Calculated properties

monoclinic Dy6 O12 Re1 in P2_1/c, #14 was studied in DFT-r2SCAN (remark: 4f moments left out), where its magnetic moment equals 0.00 μB per formula unit.

BiCuSeCl2 in Cmcm was studied in r²SCAN+D4, where its magnetic moment equals 0.00 μB per formula unit.

Within DFT-PBEsol, trigonal Al2 Fe1 Hf4 O1 in P-3m1, #164 is found to have a magnetic moment of 0.14 μB per formula unit.

monoclinic Al2 Co1 Cu6 Rh3 in Cm, #8 was studied in DFT-r2SCAN (remark: another spin order may be lower), where its magnetic moment equals 2.71 μB per formula unit.

Within r²SCAN+rVV10, Cs3Tl2NpBr9 in P-3m1 is found to have a magnetic moment of 0.00 μB per formula unit.

Ni2SbTe2 in P63/mmc was studied in DFT-r2SCAN, where its magnetic moment equals 0.00 μB per formula unit.

Within DFT-PBE, BeCu3O4 in Cm (remark: another spin order may be lower) is found to have a magnetic moment of 2.27 μB per formula unit.

monoclinic Br6 Cr1 K1 Rb2 in P2_1/c, #14 was studied in r²SCAN+U+rVV10, where its magnetic moment equals 3.0 μB per formula unit.

trigonal Al1 O3 Si1 in P-31m, #162 was studied in DFT-r2SCAN, where its magnetic moment equals 0.00 μB per formula unit.

EuAl2Se2S2 in Cccm was studied in r²SCAN+rVV10, where its magnetic moment equals 7.0 μB per formula unit.

rhombohedral B2 Cr1 O6 Pu1 in R-3, #148 was studied in r²SCAN+U, where its magnetic moment equals 8.0 μB per formula unit.

triclinic Ca8 Cr7 F40 Ga1 in P-1, #2 was studied in r²SCAN+U (remark: the magnetic order is undecided), where its magnetic moment equals 3.00 μB per formula unit.

Within DFT-r2SCAN, orthorhombic Ag1 In4 Sr1 in Cmcm, #63 is found to have a magnetic moment of 0.00 μB per formula unit.

monoclinic Hf1 P4 Sr2 U1 in P2/m, #10 was studied in DFT-r2SCAN, where its magnetic moment equals 1.88 μB per formula unit.

Within DFT-r2SCAN, ReO3 in P6/mmm is found to have a magnetic moment of 0.43 μB per formula unit.

CaIrSi3 in I4mm was studied in DFT-r2SCAN, where its magnetic moment equals 0.00 μB per formula unit.

monoclinic B2 K2 O10 Sc2 Te1 in P2_1/c, #14 was studied in DFT-r2SCAN, where its magnetic moment equals 0.00 μB per formula unit.

Within r²SCAN+rVV10, NaBi2 in P4/mmm is found to have a magnetic moment of 0.00 μB per formula unit.

Mg2RhH7 in R-3m was studied in DFT-r2SCAN, where its magnetic moment equals 0.00 μB per formula unit.

Within DFT-PBEsol, tetragonal iron digermanide in I4/mcm, #140 (remark: not the ground state) is found to have a magnetic moment of 1.05 μB per formula unit.

cubic Cr1 Ga1 Mn2 in Fm-3m, #225 was studied in DFT-PBEsol (remark: doubtful), where its magnetic moment equals 1.02 μB per formula unit.

cubic Ag3 Cr1 Se4 in P-43m, #215 was studied in DFT-PBEsol, where its magnetic moment equals 1.11 μB per formula unit.

tetragonal C4 Co1 Fe1 Mn2 in I-4, #82 was studied in SOGGA (remark: another spin order may be lower), where its magnetic moment equals 1.00 μB per formula unit.

Within DFT-r2SCAN, tetragonal C5 Mo1 Ta4 in I4/m, #87 is found to have a magnetic moment of 0.00 μB per formula unit.

Within DFT-r2SCAN, LaNi2Rh3 in Cmmm (remark: the magnetic order is undecided) is found to have a magnetic moment of 0.00 μB per formula unit.

Within DFT (LDA), Fe5Pd7 in C2/m is found to have a magnetic moment of 16.91 μB per formula unit.

Within AM05, rhombohedral Cu2 O6 Sc1 Ta1 in R3, #146 (remark: doubtful; another spin order may be lower) is found to have a magnetic moment of 1.86 μB per formula unit.

Zr4RhSi4 in C2/m was studied in DFT-r2SCAN, where its magnetic moment equals 0.00 μB per formula unit.

Within r²SCAN+rVV10, NiAs-type aluminum arsenide in P6_3/mmc, #194 is found to have a magnetic moment of 0.00 μB per formula unit.

cubic F6 Mn1 Rb2 V1 in Fm-3m, #225 was studied in PBEsol+U, where its magnetic moment equals 2.0 μB per formula unit.

orthorhombic Al2 In3 Sb6 Ti1 in Pmm2, #25 was studied in HISS (remark: another spin order may be lower), where its magnetic moment equals 1.00 μB per formula unit.

Within DFT (LDA), LaMn2Ge2 in I4/mmm (remark: other calculations of this phase find no net moment) is found to have a magnetic moment of 3.31 μB per formula unit.